First-principles data

r²SCAN predicts that a neutral Cl vacancy in NaCl (rock-salt, charge 0, unpaired electrons: 1) (remark: this method missed its lab check) has a formation energy (against half a free Cl2 molecule) of 4.97 eV. r²SCAN gives an Y-on-Ta substitution ($\mathrm{Y_{Ta}}$) in amorphous Ta$_{28.57}$O$_{71.43}$ (site average, E$_{F}$ = 0 at the VBM, chemical potentials from bulk hcp Y and bcc Ta) (remark: the same calculation in HSE06 failed its lab check; a learned potential made the glass) a formation energy (charge 0) of 2.22 eV, a formation energy (charge -1) of 3.68 eV and a formation energy (charge -2) of 4.28 eV. r²SCAN gives Ir on Al's site in amorphous Al2O3 (mean over sites, Fermi level at the valence band's top, against fcc Ir and fcc Al) (remark: the same calculation in HSE06 failed its lab check; a learned potential made the glass) a formation energy (charge +2) of 7.07 eV, a formation energy (charge +1) of 7.18 eV, a formation energy (charge 0) of 8.51 eV, a formation energy (charge -1) of 11.28 eV and a formation energy (charge -2) of 14.61 eV. r²SCAN predicts that a Mg-on-Al substitution ($\mathrm{Mg_{Al}}$) in amorphous Al$_{50}$N$_{50}$ (averaged over sites, E$_{F}$ − E$_{v}$ = 0, μ(Mg) = E(hcp Mg) and μ(Al) = E(fcc Al) per atom) (remark: the same calculation in HSE06 failed its lab check in oxides; a learned potential made the glass) has a formation energy (charge 0) of 2.41 eV and a formation energy (charge -1) of 2.78 eV. r²SCAN predicts that Ni at the In position in melt-quenched amorphous InGaZnO4 (site-averaged, E_F at VBM, μ from fcc Ni and tetragonal In) (remark: the same calculation in HSE06 failed its lab check; a learned potential made the glass) has a formation energy (charge +1) of 2.36 eV, a formation energy (charge 0) of 2.49 eV and a formation energy (charge -1) of 3.45 eV. HSE gives a N-on-O antisite defect ($\mathrm{N_{O}}$) in amorphous Si$_{40}$N$_{40}$O$_{20}$ (mean across sites, Fermi energy at the valence band edge, with molecular N$_{2}$ and molecular O$_{2}$ as reference states) (remark: this method failed its lab check in oxides; a learned potential made the glass) a formation energy (charge +1) of 4.38 eV, a formation energy (charge 0) of 4.99 eV and a formation energy (charge -1) of 6.42 eV. HSE predicts that a H-on-O substitution ($\mathrm{H_{O}}$) in amorphous Al$_{25}$Hf$_{12.5}$O$_{62.5}$ (mean across sites, Fermi energy at the valence band edge, with molecular H$_{2}$ and molecular O$_{2}$ as reference states) (remark: this method failed its lab check; a learned potential made the glass) has a formation energy (charge +1) of 1.18 eV. r²SCAN gives an O vacancy defect ($\mathrm{Vac_{O}}$) in amorphous Zn$_{20}$Sn$_{20}$O$_{60}$ (mean across sites, Fermi energy at the valence band edge, with molecular O$_{2}$ as the reference state) (remark: the same calculation in HSE06 failed its lab check; a learned potential made the glass; only 2 of 6 sites gave a value) a formation energy (charge -2) of 8.02 eV. HSE gives H at an interstitial site ($\mathrm{H_{i}}$) in amorphous Si$_{42.86}$N$_{57.14}$ (mean across sites, Fermi energy at the valence band edge, with molecular H$_{2}$ as the reference state) (remark: this method failed its lab check in oxides; a learned potential made the glass; the carrier often lies away from the defect) a formation energy (charge 0) of 0.75 eV. r²SCAN predicts that a Si-on-In substitution ($\mathrm{Si_{In}}$) in amorphous In$_{40}$O$_{60}$ (mean over sites, Fermi level at the valence band's top, against Si and tetragonal In) (remark: the same calculation in HSE06 failed its lab check; a learned potential made the glass) has a formation energy (charge +1) of -4.45 eV.